Within DFT (r2SCAN), wurtzite MgTe [P63mc] is found to have a Frohlich mass (hole) of 1.1 m_0 and an electron effective mass in the Fröhlich model of 0.19 m_0. Within DFT (r2SCAN), tetragonal MgCdSe2 [P-4m2] is found to have a Frohlich mass (hole) of 0.79 m_0 and an electron effective mass in the Fröhlich model of 0.17 m_0. beta-GaN was studied in DFT (r2SCAN), where its Frohlich mass (hole) equals 0.92 m_0 and its electron effective mass in the Fröhlich model equals 0.18 m_0. chalcopyrite ZnGeP2 was studied in DFT (r2SCAN), where its Frohlich mass (hole) equals 0.37 m_0 and its electron effective mass in the Fröhlich model equals 0.40 m_0.